With optB86b-vdW, we obtain for NiAs-type zirconium monotelluride a conventional cell volume (Z = 2) of 94.93 Å³. Calculations on monoclinic CuCo2Se3 (C2/m) with r2SCAN+rVV10 yield a unit cell volume (96 atoms) of 1692 Å³. Calculations on MgZr2Ga2 (P4/mbm) with r2SCAN yield a volume of the unit cell (10 atoms) of 193.0 Å³. With PET-OMat-S (machine-learned potential), we obtain for orthorhombic NaLiCrO4 (Cmcm) a cell volume (28 atoms) of 364.4 Å³. With PBEsol, we obtain for tetragonal Pb2SnTiO6 (P4mm) a cell volume (10 atoms) of 131.7 Å³. With PBEsol, we obtain for Al2PAs (P-4m2) a cell volume V of 173.2 Å³, a number of atoms in the cell of 8 and a volume per atom of 21.65 Å³. Calculations on cubic Hf3TaN (Pm-3m) with rev-vdW-DF2 yield a volume of the conventional unit cell (Z = 1) of 86.48 Å³. Calculations on monoclinic Ti3CS3 (P21/m) with r2SCAN yield a volume of the unit cell of 213.5 Å³, a number of formula units Z of 2 and a volume per atom of 15.25 Å³.